DFT results

Q: What does r2SCAN+rVV10 give for the cesium lead chloride CsPbCl3 [Fddd]?
A: The cell volume V (80 atoms) is 3170 Å³.

Task: estimate the DFT (PBEsol) result for the vanadium tantalum carbide VTaC2 [P4/mmm].
Answer: cell volume V 40.09 Å³ and number of formula units Z 1

Task: estimate the PET-OMat-S (machine-learned potential) result for the zirconium palladium bismuth antimonide Zr4Pd2Bi3Sb3 [Fmm2].
Answer: cell volume V 1141 Å³, number of formula units Z 4 and volume per atom 23.77 Å³

Q: What does hybrid DFT (HSE06) give for Zn2Mg2S3Te [P3m1]?
A: The cell volume V is 188.8 Å³, the number of atoms in the cell is 8 and the volume per atom is 23.60 Å³.

Q: What does PET-MAD-S 1.6 (machine-learned potential) give for CaZn2Si2 [I4/mmm]?
A: The cell volume V (10 atoms) is 178.0 Å³.

Task: estimate the optB86b-vdW result for WCl6 [R-3].
Answer: cell volume V (hexagonal axes, Z = 3) 530.5 Å³

Task: estimate the r2SCAN+U+rVV10 result for Mn4NBr5 [C2/m].
Answer: cell volume V (Z = 2) 438.0 Å³

Task: estimate the DFT (PBEsol) result for the strontium selenide Sr2Se3 [P-1].
Answer: cell volume V (Z = 1) 145.7 Å³

Task: estimate the DFT (LDA) result for InAsO4 [Cmcm].
Answer: cell volume V (24 atoms) 303.4 Å³

Task: estimate the r2SCAN+U result for inverse spinel NiFe2O4 [Imma].
Answer: cell volume V (Z = 4) 291.8 Å³

Task: estimate the DFT (r2SCAN) result for the uranium lanthanum oxide ULa2O6 [P-3m1].
Answer: cell volume V (Z = 1) 130.6 Å³

Q: What does AM05 give for the calcium tin sulfide Ca3SnS [Pm-3m]?
A: The cell volume V is 144.4 Å³ and the number of atoms in the cell is 5.

Task: estimate the MACE-MPA-0 (machine-learned potential) result for the scandium indium tungsten oxide ScInW2O8 [P-3m1].
Answer: cell volume V (12 atoms) 243.7 Å³

Task: estimate the DFT (PBEsol) result for SnGeSe2 [R-3m].
Answer: cell volume V (hexagonal axes) 571.1 Å³ and number of formula units Z 6

Q: What does DFT (r2SCAN) give for the sodium yttrium oxide NaYO2 [R-3m]?
A: The cell volume V (hexagonal axes) is 165.4 Å³ and the number of atoms in the cell is 12.

Task: estimate the HSEsol result for intermetallic VCu3 [Fm-3m].
Answer: cell volume V (Z = 4) 187.2 Å³

Task: estimate the DFT (r2SCAN) result for the vanadium boride V3B2 [P4/mbm].
Answer: cell volume V 98.01 Å³ and number of atoms in the cell 10

Task: estimate the PET-OMAD-S (machine-learned potential) result for Be2ZnS2Se [C222].
Answer: cell volume V (12 atoms) 183.5 Å³ and volume per atom 15.30 Å³

Q: What does DFT (r2SCAN) give for intermetallic Ti3FeRh2Al3 [P-62m]?
A: The cell volume V is 130.7 Å³ and the number of atoms in the cell is 9.

Q: What does PET-OMAD-S (machine-learned potential) give for ZrPtAl [P-62m]?
A: The cell volume V (Z = 3) is 157.0 Å³.

Q: What does DFT (PBEsol) give for RuPdZnGa [F-43m]?
A: The cell volume V (16 atoms) is 215.6 Å³ and the volume per atom is 13.48 Å³.

Q: What does HSE06+D3(BJ) give for In3AsS2Se4 [Cm]?
A: The cell volume V is 454.8 Å³, the number of atoms in the cell is 20 and the volume per atom is 22.74 Å³.

Task: estimate the DFT (PBEsol) result for intermetallic NiPt7Sn [Imm2].
Answer: cell volume V 270.2 Å³, number of formula units Z 2 and volume per atom 15.01 Å³

Task: estimate the DFT (r2SCAN) result for intermetallic TiTaCoAl5 [P4/mmm] (remark: not the ground state).
Answer: cell volume V 122.9 Å³ and number of formula units Z 1